Calculated properties

## trigonal Cd2 Mg3 Se6 Zn1 (space group P3m1)
r²SCAN results
calculated Eg (direct): 1.665 eV

## monoclinic Al1 As4 Mn3 Mo1 (space group P21/m)
r²SCAN+rVV10 results
remark: the magnetic order is undecided
largest atomic magnetic moment: 3.92 Bohr magnetons
saturation magnetization: 0.71 T
unsigned degree of spin polarisation at EF: 24 %
FM stabilisation energy against the most favourable competing order: -2 meV per magnetic atom

## orthorhombic Pt2 Sb1 (space group Cmc21)
r²SCAN results
Im ε_inter at ħω = 3 eV: 16
Im ε_inter at ħω = 5 eV: 8.9

## orthorhombic Cu5 Sc6 (space group Immm)
r²SCAN results
worst-axis ρ0λ: 38.6 ×10⁻¹⁶ Ω m²

## monoclinic Na1 Nb2 P1 S10 (space group C2/c)
r²SCAN+rVV10 results
effective mass of electrons in the layer plane: 8.5 mₑ
density-of-states mass of conduction electrons: 9.4 mₑ
Nc at 300 K: 7.3e+20 per cm³
energy separation between the two lowest conduction bands: 0.00 eV
mh*: 7.2 mₑ
in-plane hole mass: 5.4 mₑ

## tetragonal Al3 As2 N1 (space group I-4m2), +1.5% uniaxial strain along [110]
r²SCAN results
calculated bandgap: 0.73 eV

## monoclinic C2 Cd1 N2 Se2 (space group C2/c)
DD-RSH-CAM results
calculated Eg (direct): 4.652 eV

## CoSnO2 (space group P63/mmc)
PET-OMat-S (machine-learned potential) results
Hill shear modulus: 49.93 GPa
VRH-averaged elastic modulus E: 133.0 GPa
stiffness matrix element C11: 230.9 GPa
stiffness matrix element C12: 70.68 GPa
stiffness matrix element C13: 71.40 GPa
stiffness matrix element C33: 309.8 GPa